When hexagonal Al3 C3 Sc1 [P6_3/mmc, hexagonal] is calculated with r2SCAN, the cell volume (Z = 2) is 162.1 Å³.
We ran r2SCAN on tetragonal Be1 Cu2 O3 [I-4m2, tetragonal] and found that its volume of the conventional unit cell is 112.1 Å³ and its number of atoms in the cell is 12.
When monoclinic Ag1 Al2 B2 Na3 S8 [C2, monoclinic] is calculated with MACE-MPA-0 (machine-learned potential), the unit cell volume (Z = 2) is 625.8 Å³.
We ran r2SCAN on orthorhombic MoN (molybdenum mononitride) [Pnma, orthorhombic] and found that its volume of the conventional unit cell is 80.45 Å³ and its number of atoms in the cell is 8.
When triclinic Cu3 Te12 Y7 [P1, triclinic] is calculated with r2SCAN+rVV10, the unit-cell volume is 674.3 Å³, the number of formula units Z is 1 and the volume per atom is 30.65 Å³.
When orthorhombic Mn1 O5 Te2 [Pbcn, orthorhombic] is calculated with r2SCAN+U, the unit cell volume (32 atoms) is 497.0 Å³ and the volume per atom is 15.53 Å³.
We ran LDA on rhombohedral Cu1 Ge1 P1 Te1 [R3m, rhombohedral] and found that its unit cell volume (hexagonal axes) is 268.6 Å³ and its number of atoms in the cell is 12.
When cubic C1 Sc6 Y2 [Fm-3m, cubic] is calculated with r2SCAN, the volume of the conventional unit cell (36 atoms) is 878.0 Å³.
When monoclinic ordered Ge1.5Si1.5N4 [C2, monoclinic] is calculated with PBEsol, the unit cell volume is 291.8 Å³, the number of atoms in the cell is 28 and the volume per atom is 10.42 Å³.
When trigonal Au1 Cu3 In1 Ni1 [P3m1, trigonal] is calculated with PET-OMat-S (machine-learned potential), the conventional cell volume is 85.39 Å³, the number of formula units Z is 1 and the volume per atom is 14.23 Å³.
When RbBe4As2P [C2/m] is calculated with PBEsol, the conventional cell volume is 271.1 Å³ and the number of formula units Z is 2.
When triclinic C38H52N2O2 [P-1, triclinic] is calculated with rVV10, the conventional cell volume (94 atoms) is 785.0 Å³.
We ran r2SCAN on CsCl-type GdAl [Pm-3m] and found that its unit cell volume is 48.00 Å³ and its number of formula units Z is 1.
When rhombohedral Sn2P2Se6 (tin selenohypodiphosphate) [R-3, rhombohedral] is calculated with r2SCAN+rVV10, the conventional cell volume (hexagonal axes) is 818.1 Å³ and the number of atoms in the cell is 30.
When orthorhombic Cr1 O5 Si2 [Imma, orthorhombic] is calculated with r2SCAN+U, the volume of the unit cell (Z = 4) is 652.8 Å³.
When trigonal Rb3 S12 Sc8 [P-3m1, trigonal] is calculated with r2SCAN+rVV10, the volume of the conventional unit cell is 515.7 Å³ and the number of formula units Z is 1.